Calculated properties

Formula & Symmetry & Case & Functional & Remark & Result \\
\hline
SrPd2SnSb & P4/nmm & - & r2SCAN meta-GGA & - & formation energy -0.81 eV/atom \\
V6Mo5Sb & Immm & - & r2SCAN meta-GGA & - & interband ε2 (0.5 eV) 92; interband ε2 (0.75 eV) 76; interband ε2 (1 eV) 61; interband ε2 (1.25 eV) 49; interband ε2 (1.5 eV) 42; interband ε2 (2 eV) 30 \\
amorphous TiO2 & - & Zr on Ti's site & HSE06 hybrid DFT & this method missed its lab check; a learned potential made the glass & standard deviation over sites of the vertical level above valence band (charge +1 to 0) 0.28 eV \\
15R-SiC & R3m & interstitial Si, in the growth that favours it most & r²SCAN with HSE06 band edges & further charges may be stable & formation energy with Fermi level at valence band top (charge +4) 2.53 eV; formation energy with Fermi level at valence band top (charge +3) 3.96 eV; formation energy with Fermi level at valence band top (charge +2) 4.92 eV; formation energy with Fermi level at valence band top (charge 0) 9.79 eV \\